Within r2SCAN meta-GGA, MgFeIr (Imma) is found to have a unit cell volume of 184.6 Å³ and a number of atoms in the cell of 12.
MgCdPN3 (P2_1) was studied in HSEsol, where its unit cell volume (Z = 2) equals 137.5 Å³.
Mo11Cr (Cmmm) was studied in r2SCAN meta-GGA, where its cell volume (24 atoms) equals 368.8 Å³ and its volume per atom equals 15.37 Å³.
Within SevenNet-0 (machine-learned potential), HfZrTiNi4As3P (Pm) is found to have a cell volume V of 169.7 Å³, a number of formula units Z of 1 and a volume per atom of 15.43 Å³.
Within vdW-DF-cx, YBiTe2 (Cmcm) is found to have a cell volume V of 475.7 Å³ and a number of formula units Z of 4.
ThGeSe (I4/mmm) was studied in r2SCAN meta-GGA, where its conventional cell volume equals 291.1 Å³ and its number of atoms in the cell equals 12.
Within r2SCAN meta-GGA, Ca2Ir2GaAl (Ibam) is found to have a cell volume V of 486.5 Å³ and a number of atoms in the cell of 24.
Within HSE06 hybrid DFT, MgIr2Ga (Fm-3m) is found to have a unit cell volume (Z = 4) of 223.7 Å³.
Within r2SCAN+rVV10, Ge3As2P (C2/m) is found to have a cell volume of 547.9 Å³ and a number of atoms in the cell of 24.
Within DFT (PBEsol), CsPH2 (Imm2) is found to have a cell volume V of 202.7 Å³ and a number of formula units Z of 2.
CsRbVF2Br4 (I-4m2) was studied in r2SCAN meta-GGA, where its volume of the conventional unit cell equals 568.2 Å³ and its number of formula units Z equals 2.
Within vdW-DF3-opt2, Ti2RhAl8 (P4/mmm) is found to have a cell volume of 174.8 Å³, a number of formula units Z of 1 and a volume per atom of 15.89 Å³.